Computed values

With r²SCAN, we obtain for the (110) surface of β-Zn2V2O7 [C2/m] (ending in O over O and Zn, from the bulk band edges) an E_vac − E_CBM of 5.12 eV.

With HSE, we obtain for a (001)-oriented triclinic La6CrGe2S14 surface [No. 1] (S termination above S and La, from the bulk band edges) an E_vac − E_CBM of 3.58 eV.